We ran r2SCAN on Ga3Zn3Nb2 (space group #47) and found that its real relative permittivity (n² − k²) at 633 nm is 7.7 and its imaginary part of the dielectric constant at a wavelength of 633 nm is 15.
We ran r2SCAN on Yb2CdB2O6 (space group #12) and found that its real relative permittivity (n² − k²) at 633 nm is 2.6 and its imaginary part of the dielectric constant at a wavelength of 633 nm is 1.2.
When AlSc2Ge (space group #11) is calculated with r2SCAN, the real relative permittivity (n² − k²) at 633 nm is 6.3 and the imaginary part of the dielectric constant at a wavelength of 633 nm is 14.
We ran r2SCAN on Ru2ZnSn (space group Fm-3m) and found that its real relative permittivity (n² − k²) at 633 nm is 6.1 and its imaginary part of the dielectric constant at a wavelength of 633 nm is 8.9.
When AuNiLaCa (space group #38) is calculated with r2SCAN, the real relative permittivity (n² − k²) at 633 nm is -4.5 and the imaginary part of the dielectric constant at a wavelength of 633 nm is 16.
We ran r2SCAN on Ga6Ce (space group #125) and found that its real relative permittivity (n² − k²) at 633 nm is 5.9 and its imaginary part of the dielectric constant at a wavelength of 633 nm is 31.
We ran r2SCAN on Zn5Ir2Ni (space group #139) and found that its real relative permittivity (n² − k²) at 633 nm is -8.6 and its imaginary part of the dielectric constant at a wavelength of 633 nm is 19.
We ran r2SCAN on Nb6InGa (space group R-3) and found that its real relative permittivity (n² − k²) at 633 nm is -2.4 and its imaginary part of the dielectric constant at a wavelength of 633 nm is 28.
We ran r2SCAN on Mg5Ga4Bi (space group P4/mmm) and found that its real relative permittivity (n² − k²) at 633 nm is -24 and its imaginary part of the dielectric constant at a wavelength of 633 nm is 4.5.
We ran r2SCAN on Al2Ga9Mg3 (space group #71) and found that its real relative permittivity (n² − k²) at 633 nm is -29 and its imaginary part of the dielectric constant at a wavelength of 633 nm is 39.
When In3Ca2Ge2 (space group #65) is calculated with r2SCAN, the real relative permittivity (n² − k²) at 633 nm is -13 and the imaginary part of the dielectric constant at a wavelength of 633 nm is 21.
We ran r2SCAN on ZnGd3O (space group #221) and found that its real relative permittivity (n² − k²) at 633 nm is -0.98 and its imaginary part of the dielectric constant at a wavelength of 633 nm is 17.
We ran r2SCAN on Co2LaBP (space group #107) and found that its real relative permittivity (n² − k²) at 633 nm is 2.4 and its imaginary part of the dielectric constant at a wavelength of 633 nm is 20.
We ran r2SCAN on BaCu6Si2 (space group P4/mmm) and found that its real relative permittivity (n² − k²) at 633 nm is -8.5 and its imaginary part of the dielectric constant at a wavelength of 633 nm is 13.
We ran r2SCAN on PtCaSi (space group #62) and found that its real relative permittivity (n² − k²) at 633 nm is -5.3 and its imaginary part of the dielectric constant at a wavelength of 633 nm is 9.5.
When CuLaSi (space group #194) is calculated with r2SCAN, the real relative permittivity (n² − k²) at 633 nm is 2.8 and the imaginary part of the dielectric constant at a wavelength of 633 nm is 13.
When SnAu2Sc2 (space group #127) is calculated with r2SCAN, the real relative permittivity (n² − k²) at 633 nm is 0.46 and the imaginary part of the dielectric constant at a wavelength of 633 nm is 27.
When AlAu6Zr2 (space group #12) is calculated with r2SCAN, the real relative permittivity (n² − k²) at 633 nm is 4.8 and the imaginary part of the dielectric constant at a wavelength of 633 nm is 21.
When InV2 (space group #139) is calculated with r2SCAN, the real relative permittivity (n² − k²) at 633 nm is 16 and the imaginary part of the dielectric constant at a wavelength of 633 nm is 27.
We ran r2SCAN on Zn2Rh (space group #62) and found that its real relative permittivity (n² − k²) at 633 nm is -3.8 and its imaginary part of the dielectric constant at a wavelength of 633 nm is 22.
We ran r2SCAN on Sc4In (space group I4/mmm) and found that its real relative permittivity (n² − k²) at 633 nm is 1.8 and its imaginary part of the dielectric constant at a wavelength of 633 nm is 14.
We ran r2SCAN on Pd2Zr3N (space group #65) and found that its real relative permittivity (n² − k²) at 633 nm is 0.47 and its imaginary part of the dielectric constant at a wavelength of 633 nm is 17.
When Al2LaGe2 (space group #164) is calculated with r2SCAN, the real relative permittivity (n² − k²) at 633 nm is 12 and the imaginary part of the dielectric constant at a wavelength of 633 nm is 14.
We ran r²SCAN+rVV10 on La2CaBaTe4 (space group #10) and found that its real relative permittivity (n² − k²) at 633 nm is 3.0 and its imaginary part of the dielectric constant at a wavelength of 633 nm is 1.8.